Simulation summary

Na$_{2}$CoS$_{2}$ (Ibam) by DFT (PBE) => ρ 2.76 g/cm3, E$_{compound}$ − E$_{competing}$ phases 85 meV/atom, cohesive energy 3.42 eV per atom
MnFe2S4 (I-4) by DFT (r2SCAN) => ρ 3.29 g/cm3, E$_{compound}$ − E$_{competing}$ phases 41 meV/atom, cohesive energy 4.15 eV per atom
UHfTc$_{2}$ (Fm$\bar{3}$m) by DFT (PBE) => ρ 13.85 g/cm3, cohesive energy 6.80 eV per atom, DOS(E$_{F}$) 2.36 per eV per atom
Fe$_{2}$RhPd (P4/mmm) by DFT (r2SCAN) => ρ 9.78 g/cm3, E$_{compound}$ − E$_{competing}$ phases 67 meV/atom, cohesive energy 4.85 eV per atom, DOS(E$_{F}$) 0.77 per eV per atom
ordered Na$_{0.5}$Li$_{0.5}$N$_{3}$ (C2/m), NSP calculation by DFT (r2SCAN) => ρ 1.93 g/cm3, cohesive energy 4.06 eV per atom
Mn$_{3}$Ni$_{5}$As$_{4}$ (Pm) by DFT (r2SCAN) => ρ 7.89 g/cm3, E$_{compound}$ − E$_{competing}$ phases 31 meV/atom, cohesive energy 4.04 eV per atom, DOS(E$_{F}$) 0.39 per eV per atom
demicheleite-(Br) (BiSBr) by r²SCAN+rVV10 => ρ 6.50 g/cm3, E$_{compound}$ − E$_{competing}$ phases -41 meV/atom, cohesive energy 3.02 eV per atom [measured: density 6.83 g/cm³ (298 K, X-ray)]
CeIrCu (Pnma) by DFT (r2SCAN) => ρ 11.90 g/cm3, E$_{compound}$ − E$_{competing}$ phases 52 meV/atom, cohesive energy 5.52 eV per atom, DOS(E$_{F}$) 1.02 per eV per atom